First-principles data

SiSeS [Ima2]
functional: r²SCAN and r²SCAN+rVV10
high-frequency relative permittivity: 4.28
ionic dielectric constant: 1.18
index of refraction: 2.07
optical birefringence: 0.389
reflectance R (hν < E<sub>g</sub>): 0.121
high-frequency polarizability α<sub>∞</sub>: 9.89 Å³ per formula unit

NiMnV<sub>2</sub>O<sub>7</sub> [C2]
functional: HSE06
high-frequency relative permittivity: 4.85
index of refraction: 2.20
optical birefringence: 0.060
reflectance R (hν < E<sub>g</sub>): 0.141
high-frequency polarizability α<sub>∞</sub>: 18.0 Å³ per formula unit

LiCrS2 [P-3m1]
functional: r²SCAN and PBEsol+U
high-frequency relative permittivity: 8.64
ionic dielectric constant: 5.66
index of refraction: 2.94
optical birefringence: 0.577
reflectance R (hν < E<sub>g</sub>): 0.242
high-frequency polarizability α<sub>∞</sub>: 10.8 Å³ per formula unit

BiCu<sub>2</sub>InSe<sub>4</sub> [I-42m]
functional: HSE06
high-frequency relative permittivity: 9.02
index of refraction: 3.00
optical birefringence: 0.005
reflectance R (hν < E<sub>g</sub>): 0.250
high-frequency polarizability α<sub>∞</sub>: 35.9 Å³ per formula unit

SrGa2B2O7 [Cmcm]
functional: HSE06
high-frequency relative permittivity: 2.90
index of refraction: 1.70
optical birefringence: 0.071
reflectance R (hν < E<sub>g</sub>): 0.068
high-frequency polarizability α<sub>∞</sub>: 13.0 Å³ per formula unit

La5GaTe8 [I-4]
functional: HSE06
high-frequency relative permittivity: 10.9
index of refraction: 3.30
optical birefringence: 0.062
reflectance R (hν < E<sub>g</sub>): 0.286
high-frequency polarizability α<sub>∞</sub>: 82.6 Å³ per formula unit

pyrochlore ytterbium stannate
functional: r²SCAN and HSE06
high-frequency relative permittivity: 3.88
ionic dielectric constant: 12.0
index of refraction: 1.97
optical birefringence: 0.000
reflectance R (hν < E<sub>g</sub>): 0.107
high-frequency polarizability α<sub>∞</sub>: 16.1 Å³ per formula unit

ErScS<sub>3</sub> [Pnma]
functional: HSE06
high-frequency relative permittivity: 6.69
index of refraction: 2.59
optical birefringence: 0.070
reflectance R (hν < E<sub>g</sub>): 0.196
high-frequency polarizability α<sub>∞</sub>: 16.4 Å³ per formula unit

MnSnF6 [R-3]
functional: r²SCAN+U and HSE06
high-frequency relative permittivity: 2.13
ionic dielectric constant: 3.43
index of refraction: 1.46
optical birefringence: 0.013
reflectance R (hν < E<sub>g</sub>): 0.035
high-frequency polarizability α<sub>∞</sub>: 7.55 Å³ per formula unit

MgGaF5 [C2221]
functional: r²SCAN
high-frequency relative permittivity: 2.13
ionic dielectric constant: 4.02
index of refraction: 1.46
optical birefringence: 0.021
reflectance R (hν < E<sub>g</sub>): 0.035
high-frequency polarizability α<sub>∞</sub>: 5.01 Å³ per formula unit

NdMnPO [P4/nmm]
functional: HSE06
high-frequency relative permittivity: 7.75
index of refraction: 2.78
optical birefringence: 0.448
reflectance R (hν < E<sub>g</sub>): 0.222
high-frequency polarizability α<sub>∞</sub>: 11.6 Å³ per formula unit

Sm<sub>2</sub>Ti<sub>2</sub>O<sub>5</sub>S<sub>2</sub> [I4/mmm]
functional: r²SCAN
high-frequency relative permittivity: 6.20
ionic dielectric constant: 41.4
index of refraction: 2.49
optical birefringence: 0.008
reflectance R (hν < E<sub>g</sub>): 0.182
high-frequency polarizability α<sub>∞</sub>: 25.5 Å³ per formula unit

elpasolite Rb<sub>2</sub>NaYF<sub>6</sub> [Fm-3m]
functional: HSE06
high-frequency relative permittivity: 2.01
index of refraction: 1.42
optical birefringence: 0.000
reflectance R (hν < E<sub>g</sub>): 0.030
high-frequency polarizability α<sub>∞</sub>: 10.3 Å³ per formula unit

BiGaO2S [P4mm]
functional: HSE06
high-frequency relative permittivity: 6.16
index of refraction: 2.48
optical birefringence: 0.246
reflectance R (hν < E<sub>g</sub>): 0.181
high-frequency polarizability α<sub>∞</sub>: 12.2 Å³ per formula unit

Ba<sub>3</sub>Dy<sub>4</sub>O<sub>9</sub> [R32]
functional: r²SCAN
high-frequency relative permittivity: 3.93
index of refraction: 1.98
optical birefringence: 0.026
reflectance R (hν < E<sub>g</sub>): 0.109
high-frequency polarizability α<sub>∞</sub>: 32.2 Å³ per formula unit
highest LO frequency of the IR-active modes: 672 1/cm

Ag<sub>2</sub>PdF<sub>5</sub> [Immm]
functional: r²SCAN and HSE06
high-frequency relative permittivity: 3.71
ionic dielectric constant: 4.93
index of refraction: 1.93
optical birefringence: 0.426
reflectance R (hν < E<sub>g</sub>): 0.100
high-frequency polarizability α<sub>∞</sub>: 12.8 Å³ per formula unit

barium tetratitanate (BaTi<sub>4</sub>O<sub>9</sub>) [Pmmn]
functional: HSE06
high-frequency relative permittivity: 4.75
index of refraction: 2.18
optical birefringence: 0.064
reflectance R (hν < E<sub>g</sub>): 0.138
high-frequency polarizability α<sub>∞</sub>: 23.1 Å³ per formula unit
experiment: refractive index = 2.44 (orthorhombic, at 589 nm, greatest principal value)

CaMnSi [P4/nmm]
functional: HSE06
high-frequency relative permittivity: 15.7
index of refraction: 3.96
optical birefringence: 0.590
reflectance R (hν < E<sub>g</sub>): 0.357
high-frequency polarizability α<sub>∞</sub>: 12.3 Å³ per formula unit

rock-salt PrN [Fm-3m]
functional: HSE06
high-frequency relative permittivity: 11.8
index of refraction: 3.43
optical birefringence: 0.000
reflectance R (hν < E<sub>g</sub>): 0.301
high-frequency polarizability α<sub>∞</sub>: 6.63 Å³ per formula unit

AgPt(SO<sub>4</sub>)<sub>2</sub> [C2/m]
functional: HSE06
high-frequency relative permittivity: 3.46
index of refraction: 1.86
optical birefringence: 0.098
reflectance R (hν < E<sub>g</sub>): 0.090
high-frequency polarizability α<sub>∞</sub>: 17.0 Å³ per formula unit

BaTa<sub>6</sub>O<sub>16</sub> [Amm2]
functional: r²SCAN
remark: has imaginary modes
high-frequency relative permittivity: 5.04
index of refraction: 2.24
optical birefringence: 0.275
reflectance R (hν < E<sub>g</sub>): 0.147
high-frequency polarizability α<sub>∞</sub>: 41.3 Å³ per formula unit
highest LO frequency of the IR-active modes: 953 1/cm

Ba<sub>4</sub>TeSe<sub>2</sub>S [Imma]
functional: r²SCAN and r²SCAN+rVV10
high-frequency relative permittivity: 4.88
ionic dielectric constant: 8.18
index of refraction: 2.21
optical birefringence: 0.006
reflectance R (hν < E<sub>g</sub>): 0.142
high-frequency polarizability α<sub>∞</sub>: 39.9 Å³ per formula unit

AgAuS4 [P2/c]
functional: r²SCAN
high-frequency relative permittivity: 11.9
ionic dielectric constant: 2.28
index of refraction: 3.45
optical birefringence: 1.248
reflectance R (hν < E<sub>g</sub>): 0.303
high-frequency polarizability α<sub>∞</sub>: 23.5 Å³ per formula unit

BaSn<sub>2</sub>S<sub>3</sub> [P2<sub>1</sub>/m]
functional: r²SCAN and r²SCAN+rVV10
high-frequency relative permittivity: 7.96
ionic dielectric constant: 12.7
index of refraction: 2.82
optical birefringence: 0.076
reflectance R (hν < E<sub>g</sub>): 0.227
high-frequency polarizability α<sub>∞</sub>: 26.9 Å³ per formula unit